Sn2Se3S [Pmn21] by r²SCAN+rVV10 => energy above hull 6 meV/atom, cohesive energy 3.48 eV/atom, density 5.49 g/cm³, formation energy with spin-orbit coupling -0.452 eV/atom
NaHSe2 [P1, #1] by r2SCAN => energy above hull 72 meV/atom, cohesive energy 2.57 eV/atom, density 3.25 g/cm³
K2CoCl2F4 [C2/m, #12] by r²SCAN+U => energy above hull 129 meV/atom, density 2.84 g/cm³
Rb2Mg3Br8 [C2/m, #12] by r²SCAN+rVV10 => energy above hull 37 meV/atom, cohesive energy 3.24 eV/atom, density 3.47 g/cm³
Ti2VO6 [Pnnm, #58] by r²SCAN+U => energy above hull 50 meV/atom, density 4.13 g/cm³
TlCuScBr6 [C2, #5] by r²SCAN+rVV10 => energy above hull 59 meV/atom, cohesive energy 3.35 eV/atom, density 4.75 g/cm³, formation energy with spin-orbit coupling -1.149 eV/atom
tetragonal SrMoO4 by r2SCAN => energy above hull 0.0 meV/atom, cohesive energy 5.90 eV/atom, density 4.69 g/cm³; vs experiment: density = 4.662 g/cm³ (298 K)
TlSb4F13 [I-4, #82] by r2SCAN => energy above hull 0.0 meV/atom, cohesive energy 3.76 eV/atom, density 5.20 g/cm³, formation energy with spin-orbit coupling -2.427 eV/atom
PtN2Se2 [C2/m, #12] by r²SCAN+rVV10 => energy above hull 23 meV/atom, cohesive energy 4.48 eV/atom, density 5.76 g/cm³, formation energy with spin-orbit coupling -0.256 eV/atom
K2NaAsCl6 [R-3, #148] by r²SCAN+rVV10 => energy above hull 22 meV/atom, cohesive energy 3.08 eV/atom, density 2.46 g/cm³
LiCdIn2Cl5 [Cmc2_1, #36] by r²SCAN+rVV10 => energy above hull 32 meV/atom, cohesive energy 3.02 eV/atom, density 3.79 g/cm³
KCuPO4 [P2_1, #4] by r²SCAN+U => energy above hull 9 meV/atom, density 3.32 g/cm³
SrY2PdO6 [P2_1/c, #14] by r2SCAN => energy above hull 120 meV/atom, cohesive energy 5.76 eV/atom, density 5.68 g/cm³
YAt3 [C2/m, #12] by r²SCAN+rVV10 => energy above hull 0.0 meV/atom, density 6.57 g/cm³, formation energy with spin-orbit coupling -1.180 eV/atom
CaPuF6 [Fm-3m] by r2SCAN => energy above hull 88 meV/atom, cohesive energy 5.26 eV/atom, density 3.88 g/cm³, formation energy with spin-orbit coupling -3.977 eV/atom
SrCa2S3 [Immm] by r2SCAN => energy above hull 18 meV/atom, cohesive energy 4.92 eV/atom, density 2.97 g/cm³
Na2Ni3Cl8 [R-3m, #166] by r²SCAN+U => energy above hull 20 meV/atom, density 2.97 g/cm³
Ba3W2O9 [R-3c] by r2SCAN => energy above hull 0.0 meV/atom, cohesive energy 6.32 eV/atom, density 7.36 g/cm³, formation energy with spin-orbit coupling -2.911 eV/atom
CuNb2O6 [C2, #5] by r2SCAN => energy above hull 32 meV/atom, cohesive energy 6.14 eV/atom, density 5.75 g/cm³; vs experiment: CuNb2O6 (phase not stated): density = 5.6 g/cm³
Sr6Bi2O11 [P1, #1] by r2SCAN => energy above hull 0.0 meV/atom, cohesive energy 4.83 eV/atom, density 6.00 g/cm³, formation energy with spin-orbit coupling -2.330 eV/atom
SrMnSeO6 [P312, #149] by r²SCAN+U => energy above hull 81 meV/atom, density 4.67 g/cm³
CsCuZnF6 [P312, #149] by r2SCAN => energy above hull 38 meV/atom, cohesive energy 3.59 eV/atom, density 3.99 g/cm³
RbNdBeF6 [P2_1/m, #11] by r2SCAN (remark: 4f levels left out) => energy above hull 0.0 meV/atom, density 4.43 g/cm³
Na[B(OH)3][B3O3F2(OH)2] [P-1] by r2SCAN => energy above hull 0.0 meV/atom, cohesive energy 5.21 eV/atom, density 1.97 g/cm³